Simulation summary

AgNa2Sb in Cmcm
functional: r2SCAN+rVV10
cell volume V (Z = 4): 410.9 Å³

SnTiTe4 in P3m1
functional: PBE+D3(BJ)
cell volume V (6 atoms): 169.6 Å³

Fe4TiScGe2 in P4/mmm
functional: r²SCAN
cell volume V (Z = 1): 111.8 Å³

CuBaSeF in P4/nmm
functional: r²SCAN
cell volume V: 163.4 Å³
number of atoms in the cell: 8